Formula; Symmetry; System; Theory; Remark; Adsorption energy E_ads of H at the HSE06 level [eV]; HSE06 adsorption energy of H relative to that of CO [eV]
NaZn4As3; R-3m; (10-14) surface; the study of adsorption in HSE06 (starting from r²SCAN's structures); at this coverage; 0.949; 1.10